First-principles data

| formula | functional | remark | total thermal conductivity κ_tot at T = 300 K [W m-1 K-1] | κe at 300 K [W m-1 K-1] | vibrational contribution to the thermal conductivity at 300 K [W m-1 K-1] |
|---|---|---|---|---|---|
| amorphous Pd₈₁Cu₅Si₁₄ | r²SCAN | a learned potential made the glass; this method failed its lab check | 9.32 | 8.65 | 0.66 |
| amorphous W₅₆Si₅N₃₉ | r²SCAN | a learned potential made the glass; this method failed its lab check | 3.05 | 2.55 | 0.50 |
| amorphous Ca₆₈Ti₂₀Mg₁₂ | r²SCAN | a learned potential made the glass; the alloy has partly unmixed; this method failed its lab check | 7.45 | 7.04 | 0.41 |
| amorphous Ni₅₁Si₂₁N₂₈ | r²SCAN | a learned potential made the glass; the alloy has partly unmixed; this method failed its lab check | 3.25 | 2.58 | 0.67 |